With r²SCAN, we obtain for Br2 Ca2 Cu3 O4 [I4/mmm, #139] an electron band mass of 1.20 m_0.
With r2SCAN+U, we obtain for Ca2 O6 Ta1 Ti1 [P2$_{1}$/m, #11] an electron band mass of 0.91 m_0.
With HSE06+D3, we obtain for Cd1 Mg2 O6 Sn3 [Cm, #8] an electron band mass of 0.29 m_0.
Calculations on K2Y2PaSe6 [C2/m] with r2SCAN+rVV10 yield an electron band mass of 1.90 m_0.